{"compound": "ordered Ta0.5Nb2.5C2", "space_group": "#12", "method": "r²SCAN", "energy above the ground-state hull [meV atom⁻¹]": 56, "crystal binding energy relative to isolated atoms [eV per atom]": 7.67, "DOS at the Fermi level [per eV per atom]": 0.28, "Sommerfeld constant without mass enhancement [mJ/(mol K²)]": 3.35, "volumetric mass density [g/cm³]": 8.83, "formation energy per atom including spin-orbit coupling [eV per atom]": -0.612}
{"compound": "LaAgIn3", "space_group": "C2/m", "method": "r²SCAN", "energy above the ground-state hull [meV atom⁻¹]": 85, "crystal binding energy relative to isolated atoms [eV per atom]": 3.19, "DOS at the Fermi level [per eV per atom]": 0.39, "Sommerfeld constant without mass enhancement [mJ/(mol K²)]": 4.65, "volumetric mass density [g/cm³]": 7.65}
{"compound": "BaPt2S4", "space_group": "P21/m", "method": "r²SCAN", "vibrational entropy S_vib at T = 50 K [J/(mol K)]": 32.9, "vibrational entropy S_vib at T = 100 K [J/(mol K)]": 83.3, "vibrational entropy S_vib at T = 200 K [J/(mol K)]": 165.9, "vibrational entropy S_vib at T = 298 K [J/(mol K)]": 224.7, "vibrational entropy S_vib at T = 600 K [J/(mol K)]": 340.2, "vibrational entropy S_vib at T = 1000 K [J/(mol K)]": 427.7}
{"compound": "Nb4ZnInC2", "space_group": "#187", "method": "r²SCAN", "energy above the ground-state hull [meV atom⁻¹]": 40, "crystal binding energy relative to isolated atoms [eV per atom]": 6.08, "DOS at the Fermi level [per eV per atom]": 0.40, "Sommerfeld constant without mass enhancement [mJ/(mol K²)]": 7.52, "volumetric mass density [g/cm³]": 7.87}
{"compound": "Ag2W2O7", "space_group": "#2", "method": "r²SCAN", "C_V at 50 K [J/(mol K)]": 60, "C_V at 100 K [J/(mol K)]": 114, "C_V at 200 K [J/(mol K)]": 178, "C_V at 298 K [J/(mol K)]": 212, "C_V at 600 K [J/(mol K)]": 253, "C_V at 1000 K [J/(mol K)]": 266}
{"compound": "ScTaIr2", "space_group": "P4/mmm", "method": "r²SCAN", "energy above the ground-state hull [meV atom⁻¹]": 73, "crystal binding energy relative to isolated atoms [eV per atom]": 7.37, "DOS at the Fermi level [per eV per atom]": 0.67, "Sommerfeld constant without mass enhancement [mJ/(mol K²)]": 6.28, "volumetric mass density [g/cm³]": 15.56, "formation energy per atom including spin-orbit coupling [eV per atom]": -0.807}
{"compound": "Sc2Pd5Au", "space_group": "#55", "method": "r²SCAN", "energy above the ground-state hull [meV atom⁻¹]": 0.0, "crystal binding energy relative to isolated atoms [eV per atom]": 4.89, "DOS at the Fermi level [per eV per atom]": 0.22, "Sommerfeld constant without mass enhancement [mJ/(mol K²)]": 4.16, "volumetric mass density [g/cm³]": 10.66, "formation energy per atom including spin-orbit coupling [eV per atom]": -0.898}
{"compound": "Cr4SnTe8", "space_group": "R-3m", "method": "r2SCAN+rVV10", "energy above the ground-state hull [meV atom⁻¹]": 56, "crystal binding energy relative to isolated atoms [eV per atom]": 3.30, "DOS at the Fermi level [per eV per atom]": 0.37, "Sommerfeld constant without mass enhancement [mJ/(mol K²)]": 11.2, "volumetric mass density [g/cm³]": 5.99, "formation energy per atom including spin-orbit coupling [eV per atom]": -0.345}
{"compound": "BaMg2GaSi", "space_group": "#107", "method": "r²SCAN", "energy above the ground-state hull [meV atom⁻¹]": 0.0, "crystal binding energy relative to isolated atoms [eV per atom]": 3.00, "DOS at the Fermi level [per eV per atom]": 0.30, "Sommerfeld constant without mass enhancement [mJ/(mol K²)]": 3.60, "volumetric mass density [g/cm³]": 3.80}
{"compound": "Y6GeP2S3", "space_group": "#12", "method": "r²SCAN", "energy above the ground-state hull [meV atom⁻¹]": 11, "crystal binding energy relative to isolated atoms [eV per atom]": 5.69, "DOS at the Fermi level [per eV per atom]": 0.25, "Sommerfeld constant without mass enhancement [mJ/(mol K²)]": 7.1, "volumetric mass density [g/cm³]": 4.68}
{"compound": "Ba4AgSn", "space_group": "#15", "method": "r²SCAN", "energy above the ground-state hull [meV atom⁻¹]": 75, "crystal binding energy relative to isolated atoms [eV per atom]": 2.78, "DOS at the Fermi level [per eV per atom]": 0.76, "Sommerfeld constant without mass enhancement [mJ/(mol K²)]": 10.80, "volumetric mass density [g/cm³]": 4.59, "formation energy per atom including spin-orbit coupling [eV per atom]": -0.399}
{"compound": "GaB2Sb3", "space_group": "#156", "method": "GGA-PBEsol", "lowest Γ-point phonon frequency excluding acoustic modes (imaginary reported as negative) [cm^-1]": 48.10, "mean coefficient of linear thermal expansion at T = 300 K [ppm/K]": 4.840, "average Grüneisen parameter at 300 K": 0.677, "C_p at 300 K [J/(mol K)]": 126.66, "standard entropy at 298.15 K [J/(mol K)]": 164.28}
{"compound": "PdSn4 with 2/4 substitution of Pd atoms by Ni", "method": "r²SCAN", "volume change on formation from the elements [%]": -4.66, "formation enthalpy [eV/atom]": -0.1757, "energy relative to competing phases [eV/atom]": 0.0073}
{"compound": "Ir2NbAl", "space_group": "#123", "method": "r²SCAN", "energy above the ground-state hull [meV atom⁻¹]": 0.0, "crystal binding energy relative to isolated atoms [eV per atom]": 6.94, "DOS at the Fermi level [per eV per atom]": 0.42, "Sommerfeld constant without mass enhancement [mJ/(mol K²)]": 3.96, "volumetric mass density [g/cm³]": 14.3, "formation energy per atom including spin-orbit coupling [eV per atom]": -0.856}
{"compound": "La2MgAu3Ge4", "space_group": "P-4m2", "method": "r²SCAN", "energy above the ground-state hull [meV atom⁻¹]": 44, "crystal binding energy relative to isolated atoms [eV per atom]": 4.20, "DOS at the Fermi level [per eV per atom]": 0.37, "Sommerfeld constant without mass enhancement [mJ/(mol K²)]": 8.7, "volumetric mass density [g/cm³]": 9.24, "formation energy per atom including spin-orbit coupling [eV per atom]": -0.684}
{"compound": "MoFe4Cu", "space_group": "#216", "method": "r²SCAN", "energy above the ground-state hull [meV atom⁻¹]": 219, "crystal binding energy relative to isolated atoms [eV per atom]": 4.48, "DOS at the Fermi level [per eV per atom]": 0.37, "Sommerfeld constant without mass enhancement [mJ/(mol K²)]": 5.22, "volumetric mass density [g/cm³]": 8.66}
{"compound": "ZrAgZn17", "space_group": "#160", "method": "r²SCAN", "energy above the ground-state hull [meV atom⁻¹]": 26, "crystal binding energy relative to isolated atoms [eV per atom]": 1.86, "DOS at the Fermi level [per eV per atom]": 0.23, "Sommerfeld constant without mass enhancement [mJ/(mol K²)]": 10.3, "volumetric mass density [g/cm³]": 7.64}
{"compound": "YSbSe4", "space_group": "#31", "method": "PET-MAD, harmonic, on a structure that the potential relaxed and DFT didn't", "upper-to-lower edge frequency ratio of the lowest phonon band gap (machine-learning potential, 1 if no gap)": 1.05, "vibrational zero-point energy calculated with a machine learning force field [meV atom⁻¹]": 23.1, "vibrational entropy at 298 K by a learned potential [J/(mol K)]": 250.8}
{"compound": "PbGe7", "space_group": "P-43m", "method": "r2SCAN, harmonic, at constant volume", "r²SCAN-calculated harmonic lattice heat capacity C_v at 298 K [J/(mol K)]": 187.2}
{"compound": "WRu2Zn", "space_group": "P4/mmm", "method": "PBEsol+DMFT", "electronic specific heat coefficient [mJ/(mol K²)]": 5.364}
{"compound": "antiperovskite La3AlN", "space_group": "#221", "method": "a learned potential, quasi-harmonic to first order, at constant pressure, without any electrons' part, on a structure that the potential relaxed and DFT didn't", "heat capacity at constant pressure at 300 K by a learned potential [J/(mol K)]": 118.0}
{"compound": "PtCo4Ni3", "space_group": "#25", "system": "(010)-plane biaxial strain: +1%", "method": "PBEsol+DMFT", "electronic specific heat coefficient [mJ/(mol K²)]": 154.40}
{"compound": "La5Sn2Ge2", "space_group": "#64", "method": "r²SCAN", "energy above the ground-state hull [meV atom⁻¹]": 40, "crystal binding energy relative to isolated atoms [eV per atom]": 4.68, "DOS at the Fermi level [per eV per atom]": 0.34, "Sommerfeld constant without mass enhancement [mJ/(mol K²)]": 7.20, "volumetric mass density [g/cm³]": 6.32, "formation energy per atom including spin-orbit coupling [eV per atom]": -0.914}
{"compound": "NiBiNO", "space_group": "P4/nmm", "system": "at 12 GPa", "method": "PBEsol+DMFT", "electronic specific heat coefficient [mJ/(mol K²)]": 2.312}